crystal	symmetry	theory	result
Cu5Hg	Cmmm	MACE-MPA-0 (machine-learned potential)	shear modulus (VRH average) 38.52 GPa; Young's modulus E in the Hill approximation 104.1 GPa; Poisson's ratio (Voigt–Reuss–Hill average) 0.351; longitudinal wave speed c_L in a polycrystal 3.983 km s⁻¹; transverse sound velocity v_t of the polycrystalline aggregate 1.910 km s⁻¹; Debye temperature from elastic constants 268.0 K
SrNiMnGe2	I-4m2	MACE-MPA-0 (machine-learned potential)	shear modulus (VRH average) 39.45 GPa; Young's modulus E in the Hill approximation 99.09 GPa; elastic stiffness constant C11 122.5 GPa; elastic stiffness constant C12 19.72 GPa; elastic stiffness constant C13 56.20 GPa; elastic stiffness constant C33 102.1 GPa
LaZnP	P63/mmc, hexagonal	PET-OMAD-S (machine-learned potential)	shear modulus (VRH average) 56.16 GPa; Young's modulus E in the Hill approximation 137.9 GPa; elastic stiffness constant C11 161.7 GPa; elastic stiffness constant C12 46.17 GPa; elastic stiffness constant C13 58.00 GPa; elastic stiffness constant C33 116.9 GPa
InAl3Sb2As2	P3m1, trigonal	DFT-PBEsol	shear modulus (VRH average) 26.72 GPa; Young's modulus E in the Hill approximation 69.19 GPa; elastic stiffness constant C11 92.88 GPa; elastic stiffness constant C12 41.58 GPa; elastic stiffness constant C13 30.60 GPa; elastic stiffness constant C33 114.5 GPa
Rb2Sb2STe3	P1, triclinic	PET-MAD-S 1.6 (machine-learned potential)	shear modulus (VRH average) 4.70 GPa; Young's modulus E in the Hill approximation 12.23 GPa; Poisson's ratio (Voigt–Reuss–Hill average) 0.300; longitudinal wave speed c_L in a polycrystal 1.980 km s⁻¹; transverse sound velocity v_t of the polycrystalline aggregate 1.058 km s⁻¹; Debye temperature from elastic constants 102.0 K
Ta5Ni	C2/m	EAM (force field)	shear modulus (VRH average) 53.48 GPa; Young's modulus E in the Hill approximation 144.3 GPa; ΔE relative to P4/mmm 7.02 meV per atom; Poisson's ratio (Voigt–Reuss–Hill average) 0.349; longitudinal wave speed c_L in a polycrystal 3.808 km s⁻¹; transverse sound velocity v_t of the polycrystalline aggregate 1.832 km s⁻¹
BeCu2PbTe4	I-4, tetragonal	PET-OMat-S (machine-learned potential)	shear modulus (VRH average) 17.00 GPa; Young's modulus E in the Hill approximation 45.50 GPa; elastic stiffness constant C11 61.43 GPa; elastic stiffness constant C12 40.18 GPa; elastic stiffness constant C13 38.92 GPa; elastic stiffness constant C33 62.69 GPa
CsLaMo2O8	P-3m1, trigonal	DFT-PBEsol	shear modulus (VRH average) 9.49 GPa; Young's modulus E in the Hill approximation 24.57 GPa; elastic stiffness constant C11 44.50 GPa; elastic stiffness constant C12 21.52 GPa; elastic stiffness constant C13 10.09 GPa; elastic stiffness constant C33 22.77 GPa
Lu3Co2Zn	P4/mmm, tetragonal	PET-OMat-S (machine-learned potential)	shear modulus (VRH average) 40.03 GPa; Young's modulus E in the Hill approximation 101.7 GPa; elastic stiffness constant C11 136.9 GPa; elastic stiffness constant C12 56.82 GPa; elastic stiffness constant C13 47.84 GPa; elastic stiffness constant C33 97.99 GPa
MoCo5PtAl	Amm2, orthorhombic	EAM (force field)	shear modulus (VRH average) 48.11 GPa; Young's modulus E in the Hill approximation 131.8 GPa; Poisson's ratio (Voigt–Reuss–Hill average) 0.369; longitudinal wave speed c_L in a polycrystal 4.787 km s⁻¹; transverse sound velocity v_t of the polycrystalline aggregate 2.179 km s⁻¹; Debye temperature from elastic constants 314.7 K
HgGa2S2Se2	P1, triclinic	SevenNet-l3i5 (machine-learned potential)	shear modulus (VRH average) 16.50 GPa; Young's modulus E in the Hill approximation 42.28 GPa; Poisson's ratio (Voigt–Reuss–Hill average) 0.281; longitudinal wave speed c_L in a polycrystal 3.217 km s⁻¹; transverse sound velocity v_t of the polycrystalline aggregate 1.774 km s⁻¹; Debye temperature from elastic constants 200.2 K
Mg8SnGe3	Pm-3m, cubic	PET-OMAD-S (machine-learned potential)	shear modulus (VRH average) 31.61 GPa; Young's modulus E in the Hill approximation 77.55 GPa; highest zone-center phonon frequency of the computed cell 307.2 cm-1; ΔE_mix vs. Fm-3m Mg2Ge and Fm-3m Mg2Sn 11.73 meV per atom; Poisson's ratio (Voigt–Reuss–Hill average) 0.227; longitudinal wave speed c_L in a polycrystal 5.227 km s⁻¹
In6TeS5	Cm, monoclinic	PET-OMAD-S+D3(BJ) (machine-learned potential)	shear modulus (VRH average) 15.77 GPa; Young's modulus E in the Hill approximation 40.67 GPa; highest zone-center phonon frequency of the computed cell 304.8 cm-1; ΔE_mix vs. R-3m InTe and R-3m InS 13.84 meV per atom; Poisson's ratio (Voigt–Reuss–Hill average) 0.290
MnIr5	Cmmm	SevenNet-l3i5 (machine-learned potential)	shear modulus (VRH average) 123.7 GPa; Young's modulus E in the Hill approximation 325.7 GPa; Poisson's ratio (Voigt–Reuss–Hill average) 0.317; longitudinal wave speed c_L in a polycrystal 4.813 km s⁻¹; transverse sound velocity v_t of the polycrystalline aggregate 2.494 km s⁻¹; Debye temperature from elastic constants 343.7 K
Cd2Si2As3P	C2, monoclinic	PET-OMAD-S (machine-learned potential)	shear modulus (VRH average) 32.90 GPa; Young's modulus E in the Hill approximation 85.14 GPa; highest zone-center phonon frequency of the computed cell 448.2 cm-1; ΔE_mix vs. I-42d CdSiP2 and I-42d CdSiAs2 1.725 meV per atom; Poisson's ratio (Voigt–Reuss–Hill average) 0.294; longitudinal wave speed c_L in a polycrystal 4.823 km s⁻¹
Ca2SnF8	C2/m	DFT-PBEsol	shear modulus (VRH average) 26.94 GPa; Young's modulus E in the Hill approximation 70.88 GPa; Poisson's ratio (Voigt–Reuss–Hill average) 0.316; longitudinal wave speed c_L in a polycrystal 5.110 km s⁻¹; transverse sound velocity v_t of the polycrystalline aggregate 2.653 km s⁻¹
caesium hexachloroniobate(V)	F-43m, cubic	PET-OMat-S (machine-learned potential)	shear modulus (VRH average) 1.16 GPa; Young's modulus E in the Hill approximation 3.21 GPa; elastic stiffness constant C11 5.33 GPa; elastic stiffness constant C12 3.98 GPa; elastic stiffness constant C44 1.69 GPa; Poisson's ratio (Voigt–Reuss–Hill average) 0.379
HfZr5Al2N2	Amm2, orthorhombic	PET-OMAD-S (machine-learned potential)	shear modulus (VRH average) 76.47 GPa; Young's modulus E in the Hill approximation 190.8 GPa; highest zone-center phonon frequency of the computed cell 523.9 cm-1; ΔE_mix vs. Cmcm Hf3AlN and Cmcm Zr3AlN 1.011 meV per atom; Poisson's ratio (Voigt–Reuss–Hill average) 0.248; longitudinal wave speed c_L in a polycrystal 5.700 km s⁻¹
Mn3Fe6Ni4Pd2	P-1, triclinic	PET-OMat-S (machine-learned potential)	shear modulus (VRH average) 75.25 GPa; Young's modulus E in the Hill approximation 182.1 GPa; Poisson's ratio (Voigt–Reuss–Hill average) 0.210; longitudinal wave speed c_L in a polycrystal 4.769 km s⁻¹; transverse sound velocity v_t of the polycrystalline aggregate 2.889 km s⁻¹; Debye temperature from elastic constants 419.5 K
Ag2ZnSiSe2Te2	C2, monoclinic	MACE-MPA-0 (machine-learned potential)	shear modulus (VRH average) 13.21 GPa; Young's modulus E in the Hill approximation 35.85 GPa; Poisson's ratio (Voigt–Reuss–Hill average) 0.357; longitudinal wave speed c_L in a polycrystal 3.323 km s⁻¹; transverse sound velocity v_t of the polycrystalline aggregate 1.567 km s⁻¹; Debye temperature from elastic constants 173.2 K
RaAg2Cl6	Immm	PET-MAD-S 1.6 (machine-learned potential)	shear modulus (VRH average) 6.47 GPa; Young's modulus E in the Hill approximation 18.23 GPa; Poisson's ratio (Voigt–Reuss–Hill average) 0.410; longitudinal wave speed c_L in a polycrystal 3.111 km s⁻¹; transverse sound velocity v_t of the polycrystalline aggregate 1.216 km s⁻¹; Debye temperature from elastic constants 135.8 K
Cr3ReFe2Al2	Fmmm, orthorhombic	SevenNet-0 (machine-learned potential)	shear modulus (VRH average) 82.97 GPa; Young's modulus E in the Hill approximation 213.9 GPa; highest zone-center phonon frequency of the computed cell 343.6 cm-1; Poisson's ratio (Voigt–Reuss–Hill average) 0.289; longitudinal wave speed c_L in a polycrystal 5.684 km s⁻¹; transverse sound velocity v_t of the polycrystalline aggregate 3.096 km s⁻¹
ScLiSe2	P-3m1, trigonal	MACE-MPA-0+D3(BJ) (machine-learned potential)	shear modulus (VRH average) 38.52 GPa; Young's modulus E in the Hill approximation 92.82 GPa; elastic stiffness constant C11 111.1 GPa; elastic stiffness constant C12 32.92 GPa; elastic stiffness constant C13 18.09 GPa; elastic stiffness constant C33 112.1 GPa
CdHg3Zn4Te8	P3m1, trigonal	DFT-PBEsol	shear modulus (VRH average) 17.43 GPa; Young's modulus E in the Hill approximation 46.29 GPa; elastic stiffness constant C11 67.84 GPa; elastic stiffness constant C12 34.86 GPa; elastic stiffness constant C13 29.20 GPa; elastic stiffness constant C33 81.54 GPa
Al4PAsBiSb	Pm, monoclinic	PET-MAD-S 1.6 (machine-learned potential)	shear modulus (VRH average) 30.99 GPa; Young's modulus E in the Hill approximation 78.89 GPa; Poisson's ratio (Voigt–Reuss–Hill average) 0.273; longitudinal wave speed c_L in a polycrystal 4.781 km s⁻¹; transverse sound velocity v_t of the polycrystalline aggregate 2.673 km s⁻¹; Debye temperature from elastic constants 298.8 K
Cu2Al2SeTe3	C2, monoclinic	SevenNet-l3i5 (machine-learned potential)	shear modulus (VRH average) 22.70 GPa; Young's modulus E in the Hill approximation 59.53 GPa; Poisson's ratio (Voigt–Reuss–Hill average) 0.311
Ru3Cu2Al5	P2/m, monoclinic	DFT-PBEsol	shear modulus (VRH average) 104.2 GPa; Young's modulus E in the Hill approximation 262.4 GPa; Poisson's ratio (Voigt–Reuss–Hill average) 0.259; longitudinal wave speed c_L in a polycrystal 6.675 km s⁻¹; transverse sound velocity v_t of the polycrystalline aggregate 3.808 km s⁻¹; Debye temperature from elastic constants 535.1 K
Pb3CdSnTe5	R3m	PET-OMAD-S (machine-learned potential)	shear modulus (VRH average) 16.73 GPa; Young's modulus E in the Hill approximation 44.24 GPa; elastic stiffness constant C11 61.31 GPa; elastic stiffness constant C12 29.26 GPa; elastic stiffness constant C13 34.48 GPa; elastic stiffness constant C33 54.51 GPa
CaCo2Sn2	I4/mmm, tetragonal	PET-OMat-S (machine-learned potential)	shear modulus (VRH average) 28.11 GPa; Young's modulus E in the Hill approximation 74.72 GPa; elastic stiffness constant C11 109.7 GPa; elastic stiffness constant C12 43.57 GPa; elastic stiffness constant C13 59.03 GPa; elastic stiffness constant C33 117.1 GPa
Ca2PI	R-3m, rhombohedral	DFT (LDA)	shear modulus (VRH average) 25.89 GPa; Young's modulus E in the Hill approximation 64.21 GPa; elastic stiffness constant C11 83.55 GPa; elastic stiffness constant C12 23.77 GPa; elastic stiffness constant C13 24.00 GPa
PtGaSi	P4/nmm, tetragonal	SevenNet-l3i5 (machine-learned potential)	shear modulus (VRH average) 11.22 GPa; Young's modulus E in the Hill approximation 32.56 GPa; elastic stiffness constant C11 126.4 GPa; elastic stiffness constant C12 91.34 GPa; elastic stiffness constant C13 119.4 GPa; elastic stiffness constant C33 150.7 GPa
CdPb4S5	I4/mmm, tetragonal	MACE-MPA-0 (machine-learned potential)	shear modulus (VRH average) 20.38 GPa; Young's modulus E in the Hill approximation 52.26 GPa; elastic stiffness constant C11 71.47 GPa; elastic stiffness constant C12 39.38 GPa; elastic stiffness constant C13 12.63 GPa; elastic stiffness constant C33 87.92 GPa